First-principles data

At the DFT-r2SCAN level, monoclinic Ca2Pt2InSn3 in Cm, No. 8 shows an incompressibility of 73 GPa.
At the SevenNet-l3i5 (machine-learned potential) level, tetragonal NaBSiS4 in I-4, No. 82 shows a frequency of the lowest Γ-point optical mode (negative values denote imaginary frequencies) of 91.15 cm^-1.
At the DFT-r2SCAN level, a (105)-oriented tetragonal Tc2Al surface in I4/mmm, No. 139 shows a surface energy per unit area of 2.97 J m⁻².
At the r2SCAN+rVV10 level, triclinic C22H30N12NiO8 in P-1, No. 2 shows an E_form of -0.30 eV per atom.
According to G₀W₀@r2SCAN, cubic Cs2HgAsI6 in Fm-3m, No. 225 has a reduction in band dispersion at E_F by G₀W₀ corrections to r²SCAN of -10 %, a G0W0 occupied bandwidth (r2SCAN starting point) of 6.01 eV and a G0W0 quasiparticle weight at the Fermi level (r2SCAN starting point) of 0.70.
According to r2SCAN + SOC, rhombohedral Bi2Se2S in R-3m, No. 166 (remark: The undoped crystal's own electrons and holes change the coefficient by 10 μV/K or more up to 10¹⁸ per cm³ at 300 K, up to 10¹⁹ at 600 K and up to 10²⁰ at 900 K, and the second set's often at heavier doping and lower temperature too. Those values, of which some even have their sign reversed, hang on the gap, and on giving electrons and holes the same relaxation time. r2SCAN usually makes a gap too narrow. HSE06 gives these bands a gap of 0.13 eV) has a 300 K conductivity-to-relaxation-time ratio (undoped) of 0.16 ×10¹⁸ per Ω m s, a 600 K conductivity-to-relaxation-time ratio (undoped) of 0.76 ×10¹⁸ per Ω m s and a 900 K conductivity-to-relaxation-time ratio (undoped) of 2.1 ×10¹⁸ per Ω m s.
At the DFT-r2SCAN level, hexagonal Y6FeAs2 in P-62m, No. 189 (remark: doubtful; without LO-TO splitting) shows a highest optical phonon frequency at Γ of 206 cm^-1.
According to r2SCAN+rVV10, rhombohedral Rb3K3PbBr8 in R-3m, No. 166 has a zz component of the Rb electric-field-gradient tensor in its principal axis system of -1.87 ×10²¹ V/m², a (V_xx − V_yy)/V_zz at the Rb site of 0.62, a Rb quadrupolar coupling magnitude of 6.03 MHz, a highest nuclear quadrupole resonance frequency of rubidium of 3.20 MHz, a zz component of the K electric-field-gradient tensor in its principal axis system of 0.59 ×10²¹ V/m² and a (V_xx − V_yy)/V_zz at the K site of 0.47.
At the DFT-r2SCAN level, ZnGa2GeN4 in I-42m shows an E_form of -0.49 eV per atom.
At the revTPSS level, orthorhombic La6SnPbO4 in Cmmm, No. 65 shows a D(E) averaged from about 0.4 eV below to about 0.4 eV above E_F of 0.440 states/eV per atom.
According to r2SCAN+U, monoclinic Ba3CrSn2O9 in C2/m, No. 12 has a convex hull distance ΔE_hull of 55 meV per atom, a mass density of 6.98 g/cc and a formation energy E_f calculated with spin–orbit coupling (SOC) of -2.530 eV per atom.
According to HISS, tetragonal Fe2Co4ZnSi in P4/mmm, No. 123 (SL with (m, n) = (1, 1)) has a D(E) averaged from about 0.4 eV below to about 0.4 eV above E_F of 0.377 states/eV per atom, a spin polarization P close to the Fermi level of -39.56 % and a max. atomic spin moment m_s of 3.227 μ_B.
According to DFT-r2SCAN, monoclinic Ba2AuGa2 in C2/c, No. 15 has a reflectance at a wavelength of 450 nm of 48 %, a reflectance at a wavelength of 550 nm of 48 %, a reflectance at a wavelength of 633 nm of 51 % and a reflectance at a wavelength of 650 nm of 51 %.
At the rVV10 level, C7H11NO5 in P-1 (+2% uniaxial strain along [010], other dimensions held) (remark: doubtful) shows a CBM effective mass of 7.27 m0.
At the r2SCAN+rVV10 level, rhombohedral ordered Cs0.5K0.375Na0.125Cl in R-3m, No. 166 shows an electron DOS effective mass of 0.44 m0, a N_C (300 K) of 7.3e+18 per cm³, an energy offset of the second conduction band from the first of 0.36 eV, an effective mass of holes of 6.2 m0, a hole density-of-states effective mass of 6.3 m0 and a N_v at room temperature of 4e+20 per cm³.
According to DFT-r2SCAN, rhombohedral Sc2GeSe in R-3m, No. 166 has a plasma frequency ω_p of 2.5 eV, a root-mean-square Fermi velocity of 0.57 ×10⁶ m/s, a ħω_ln of 22 meV, a ħω̄_2 of 25 meV, an EPC constant λ × second moment of the phonon energy ⟨ω²⟩ of 79 meV² and a λ-weighted median phonon energy of 28 meV.
According to r2SCAN+rVV10, orthorhombic BaLa2Se4 in Cmcm, No. 63 has a convex hull distance ΔE_hull of 39 meV per atom, an atomisation energy per atom of 5.41 eV per atom and a mass density of 5.35 g/cc.
At the DFT-r2SCAN level, a (010)-oriented orthorhombic Y3Pt surface in Pnma, No. 62 (Y termination above YPt) shows a vertical relaxation of surface yttrium (negative towards the centre of the slab) of -0.19 Å.
According to DFT-r2SCAN, Li2Ag2ZnF6 in C2/m has an average atomic basin volume of lithium from Bader analysis of 2.9 Å^3, an average atomic basin volume of silver from Bader analysis of 18.4 Å^3, an average atomic basin volume of zinc from Bader analysis of 8.3 Å^3 and an average atomic basin volume of fluorine from Bader analysis of 13.2 Å^3.
According to r2SCAN+rVV10, C10H15ClCuN2O2S in P-1 has an average atomic basin volume of nitrogen from Bader analysis of 12.7 Å^3, an average atomic basin volume of hydrogen from Bader analysis of 5.9 Å^3, an average atomic basin volume of copper from Bader analysis of 11.9 Å^3, an average atomic basin volume of carbon from Bader analysis of 9.3 Å^3, an average atomic basin volume of oxygen from Bader analysis of 15.4 Å^3 and an average atomic basin volume of sulfur from Bader analysis of 20.3 Å^3.
According to DFT-HSE06, monoclinic IrSbP in P2_1/c, No. 14 has an E_form of -0.74 eV per atom.
According to DFT-r2SCAN, YbPtIn in P-62m has an Im ε_inter at ħω = 0.5 eV of 90, an Im ε_inter at ħω = 0.75 eV of 73, an Im ε_inter at ħω = 1 eV of 47, an Im ε_inter at ħω = 1.25 eV of 27, an Im ε_inter at ħω = 1.5 eV of 18 and an Im ε_inter at ħω = 2 eV of 14.
At the DFT-HSE06 level, rhombohedral LiZnF3 in R3c, No. 161 shows a calculated direct gap E_g^dir of 7.03 eV and a calculated E_g^SOC of 7.01 eV.
According to DFT-r2SCAN, Sr5Ir2Ga5 in C2/m has a reflectance at a wavelength of 450 nm of 47 %, a reflectance at a wavelength of 550 nm of 50 %, a reflectance at a wavelength of 633 nm of 52 % and a reflectance at a wavelength of 650 nm of 55 %.